| compound | space group | method | remark | result |
|---|---|---|---|---|
| TiMn3RuP4 | C2/m, monoclinic | r²SCAN+rVV10 | - | largest site-resolved magnetic moment 3.26 μB; μ_0M_s 0.00 T; absolute value of the spin polarization at EF 0.00 %; E(lowest non-FM order) − E(FM) -98 meV per magnetic atom |
| Fe3Co2Rh3 | Cmmm, orthorhombic | r²SCAN | - | largest site-resolved magnetic moment 3.28 μB; μ_0M_s 1.79 T; absolute value of the spin polarization at EF 43 %; E(lowest non-FM order) − E(FM) 184 meV per magnetic atom |
| Y4TiN4 | I4/m, tetragonal | r²SCAN | the magnetic order is undecided | largest site-resolved magnetic moment 0.28 μB; μ_0M_s 0.00 T; absolute value of the spin polarization at EF 0.00 %; E(lowest non-FM order) − E(FM) -2 meV per magnetic atom |
| Y5Ga3 | P63/mcm | r²SCAN | - | largest site-resolved magnetic moment 0.08 μB; μ_0M_s 0.05 T; absolute value of the spin polarization at EF 0.00 % |
| Gd2Mo3O12 | Pba2 | r²SCAN+U | the magnetic order is undecided | largest site-resolved magnetic moment 6.86 μB; μ_0M_s 0.00 T; E(lowest non-FM order) − E(FM) 0.0 meV per magnetic atom |
| UGeTe4 | Cmc21 | r²SCAN+rVV10 | - | largest site-resolved magnetic moment 2.13 μB; μ_0M_s 0.00 T |
| ZnMnCrTe3 | P3m1 | r²SCAN+rVV10 | - | largest site-resolved magnetic moment 4.46 μB; μ_0M_s 0.34 T; absolute value of the spin polarization at EF 69 %; E(lowest non-FM order) − E(FM) -65 meV per magnetic atom |
| CrFe4SiB2 | I4/mcm, tetragonal | r²SCAN | - | largest site-resolved magnetic moment 2.13 μB; μ_0M_s 1.40 T; absolute value of the spin polarization at EF 1 %; E(lowest non-FM order) − E(FM) 30.6 meV per magnetic atom |